Calculations on the cesium yttrium sulfide CsY$_{5}$S$_{8}$ (C2/m) with MACE-MPA-0 (machine-learned potential) yield a heat of formation of -2.0 eV per atom.
With r2SCAN meta-GGA, we obtain for the lutetium copper oxide LuCuO$_{2}$ (P6$_{3}$/mmc) a crystallographic density D$_{x}$ of 7.76 g/cm3, an energy relative to competing phases of 31 meV atom⁻¹ and a cohesive energy of 6.05 eV per atom.
With HSE06 hybrid DFT, we obtain for Ni at the Au position in CaAu$_{4}$Cd$_{2}$ intermetallic (I4/mmm) (1 in 16) a density of states N(E) averaged over approximately E$_{F}$ ± 0.4 eV of 0.272 states/eV per atom.
With r2SCAN meta-GGA, we obtain for the (001) face of niobium rhodium silicide NbRhSi (Pnma) (outermost layer Rh, subsurface Si) a mean of the two principal surface stresses (tension positive) of 3.1 N/m.
With rev-vdW-DF2, we obtain for a neutral Cu-on-Al antisite (site 4 of 4) in CuAl7 (P4/mmm) (32-atom cell, Al-rich) (remark: doubtful: it includes the strain energy of another functional's geometry) a formation energy of -0.2 eV.
Calculations on the strontium niobium oxide Sr$_{2}$NbO$_{4}$ (I4/mmm) with r2SCAN meta-GGA yield a V$_{zz}$(Sr) of -5.92 ×10²¹ V/m², an electric field gradient asymmetry η at the strontium nucleus of 0.00, a magnitude of the Sr quadrupole coupling constant of 43.7 MHz, a highest NQR transition frequency for Sr of 7.28 MHz, a V$_{zz}$(Nb) of 3.89 ×10²¹ V/m² and an electric field gradient asymmetry η at the niobium nucleus of 0.00.
With r2SCAN+rVV10, we obtain for Sr$_{2}$NiGa intermetallic (R3m) a magnitude of the Ga quadrupole coupling constant of 29.5 MHz and a highest NQR transition frequency for Ga of 14.7 MHz.
With ωB97X, we obtain for ZnNiC$_{4}$N$_{4}$ (P4$_{2}$/mcm) (at 3 GPa) a calculated E$_{gap}$ of 10.4 eV.